r2SCAN+SOC gives positive charge carriers (holes) in santite (KB5O6(OH)4·2H2O) (remark: The holes are so heavy that they may hop rather than move in bands, which the calculation assumes) a Seebeck coefficient α for a doping density of 1e+18/cm³ at 300 K of 712 uV/K, a Seebeck coefficient α for a doping density of 1e+19/cm³ at 300 K of 514 uV/K, a Seebeck coefficient α for a doping density of 1e+20/cm³ at 300 K of 316 uV/K and a Seebeck coefficient α for a doping density of 1e+21/cm³ at 300 K of 124 uV/K.